DFT results

r²SCAN predicts that Pd$_6$NiMn$_2$ (Fmmm) has a C11 of 201 GPa, a C12 of 152 GPa, a C13 of 128 GPa, a C22 of 199 GPa, a C23 of 136 GPa and a C33 of 204 GPa. r²SCAN gives SnZnLa (P6$_3$/mmc) a La 5d PDOS at E$_F$ (states/eV/La atom) of 0.30, a La 4f PDOS at E$_F$ (states/eV/La atom) of 0.025, a Zn 3d PDOS at E$_F$ (states/eV/Zn atom) of 0.004, a Sn 5s PDOS at E$_F$ (states/eV/Sn atom) of 0.003 and a Sn 5p PDOS at E$_F$ (states/eV/Sn atom) of 0.057. r²SCAN predicts that ordered HfAs$_{0.75}$P$_{0.25}$ (P$\bar{3}$m1) has a ratio of absorption cross-section to particle volume for a small sphere suspended in water at wavelengths of 400 to 700 nm of 17 μm²/μm³ and a ratio of absorption cross-section to particle volume for a small sphere suspended in water at wavelengths of 700 to 1350 nm of 5.2 μm²/μm³. BEEF-vdW gives Bi$_4$Sc$_5$Se (I4/mmm) an atomic volume of 26.6 Å3/atom. PET-MAD-S 1.6 (machine-learned potential) gives Ga$_5$PtRu$_4$ (P4/mmm) a formation enthalpy of -0.41 eV atom⁻¹. RPA+ on r²SCAN's orbitals predicts that migration of the H interstitial in zinc-blende ZnS (singly positive) (remark: this method missed its lab check) has a migration energy barrier for 3D percolation of 0.67 eV. r²SCAN predicts that ScSb$_2$ (Pnma) has a Sc 3d PDOS at E$_F$ (states/eV/Sc atom) of 0.57, a Sb 5s PDOS at E$_F$ (states/eV/Sb atom) of 0.027 and a Sb 5p PDOS at E$_F$ (states/eV/Sb atom) of 0.37. r²SCAN with HSE06 band edges gives the a-HfO$_2$/largely disordered AlBe interface (remark: a learned potential made the glass; doubtful) a φ$_{Bp}$ of 4.365 eV. r²SCAN + SOC predicts that CuLaCaTeSe$_2$ (Cmcm) has a valence-band spin splitting of 0.00 meV, a k-linear spin-splitting coefficient of the valence band of 0.00 eV Å, a conduction-electron spin splitting of 0.00 meV and a spin-splitting strength α in the conduction band of 0.00 eV Å. r²SCAN+rVV10 gives Au$_2$TlRbS$_2$ (Amm2) a principal component of the electric field gradient at the rubidium site of -5.01 ×10²¹ V/m², a Rb-site field-gradient asymmetry parameter of 0.86, a Rb quadrupolar coupling magnitude of 16.2 MHz, a max. NQR freq. (Rb) of 9.04 MHz and a principal component of the electric field gradient at the thallium site of 12.6 ×10²¹ V/m². HSE predicts that MnMg$_{30}$BaO$_{32}$ (P4/mmm) has a largest absolute integrated magnetization in any Mn atomic sphere of 4.20 μ_B. r²SCAN+rVV10 gives Sr3Ca2Bi3 (P63/mcm) a bulk modulus B of 34 GPa. r²SCAN predicts that Si 2p core electrons in chalcopyrite zinc silicon arsenide (reference: silicon, in space group 227) has an E$_B$ referred to the valence-band maximum (VBM) of 99.95 eV, a BE shift of 1.16 eV, an initial-state component of the XPS chemical shift of 1.20 eV and a final-state relaxation component of ΔBE of -0.04 eV. r²SCAN+rVV10 gives Ba$_6$N$_3$IBr$_2$ (P$\bar{3}$m1) an atomic volume of 29.6 Å3/atom. B3PW91 predicts that GePbCSn (Cc) (at 5 GPa) has an atomic volume of 21.6 Å3/atom. r²SCAN+U and HSE06 predicts that WHfScO$_6$ (P4$_2$nm) has an ω$_{LO}$,max of 801 cm⁻¹. GGA-PBEsol predicts that InRhHf$_4$ (P4/mmm) has a wavenumber of the lowest-lying optical phonon at the Brillouin zone centre (negative if imaginary) of 57.04 cm⁻¹. r²SCAN gives Mg3HgO4 (Pmm2) an atomic volume of 12.6 Å3/atom. HSE predicts that RuCoO$_4$ (P2$_1$/c) has a computed minimum direct energy gap of 1.68 eV. r²SCAN predicts that Rh$_2$SrH$_7$ (Cmmm) has an unscreened intraband plasma energy of 4.65 eV, a lowest bare plasma energy over all polarisations of 1.00 eV, a lowest plasmon excitation energy of 3.84 eV, a transparency window width above the plasmon energy of 0.00 eV and a solar-weighted absorptance of an optically thick sample of 47 %. HSE predicts that NiThP$_2$O$_8$ (P$\bar{3}$m1) has a computed minimum direct energy gap of 6.01 eV and a bandgap calculated with spin–orbit coupling (SOC) of 5.97 eV. r²SCAN + SOC gives HgCu$_2$SiSe$_2$S$_2$ (C2) (remark: The undoped crystal's own electrons and holes change the coefficient by 10 μV/K or more up to 10¹⁸ per cm³ at 600 K and up to 10¹⁹ at 900 K, and the second set's often at heavier doping and lower temperature too. Those values, of which some even have their sign reversed, hang on the gap, and on giving electrons and holes the same relaxation time. r2SCAN usually makes a gap too narrow. HSE06 gives these bands a gap of 1.19 eV) an undoped electrical conductivity over relaxation time at room temperature of 0.00029 ×10¹⁸ per Ω m s, an undoped electrical conductivity over relaxation time at 600 K of 0.068 ×10¹⁸ per Ω m s and an undoped electrical conductivity over relaxation time at 900 K of 0.54 ×10¹⁸ per Ω m s. r²SCAN predicts that Rb2Tl2RhO6 (C2/m) has a formation enthalpy of -1.09 eV atom⁻¹. r²SCAN+rVV10 predicts that tetragonal Sn(110) on top of hexagonal Tc(0001) has a work of interfacial separation of 2.72 J/m^2, a shortest distance across the interface of 2.67 angstrom and a contact potential difference V$_{CPD}$ of -0.228 eV. r²SCAN predicts that HfBiSbO$_6$(0001) surface (P$\bar{3}$1c) (half a layer of Bi termination above 3 O, from the bulk band edges) has a surface EA of 2.72 eV. r²SCAN predicts that Nb$_2$PS (P$\bar{6}$m2) has a theoretical density of 6.53 g cm⁻³, a ΔE vs. competing phases of 22 meV atom⁻¹, a cohesion energy of 5.94 eV atom⁻¹ and a density of states at the Fermi energy of 0.49 per eV per atom. r²SCAN gives Y$_3$GdO$_6$ (C2) a VB effective density of states at room temperature of 4.2e+20 cm⁻³, an energy separation to the next valence band of the same spin of 0.01 eV and an absolute VBM↑–VBM↓ separation of 0.03 eV. HSE gives a neutral vacancy on the Te sublattice (VTe) (site 3 of 3) in Mo$_2$W$_2$S$_5$Te$_3$ (P3m1) (48-atom host supercell) a computed largest E$_g$ near the Fermi energy of 0.286 eV and a computed E$_{LUMO}$ − E$_{HOMO}$ of 0.286 eV. r²SCAN+rVV10 gives Cu2Au2Se7 (P-1) a computed band gap E$_g$ of 0.33 eV. r²SCAN gives TiSc (Amm2) a formation enthalpy of 0.08 eV atom⁻¹. rev-vdW-DF2 predicts that Lu substituting for Y in MgYAg6 (C2/m) (1 in 4) (remark: doubtful: it includes the strain energy of another functional's geometry) has a ΔE$_{sub}$ of 0.11 eV. HSE gives scandium monoxide (ScO) (P6$_3$/m) a computed band gap E$_g$ of 0.00 eV.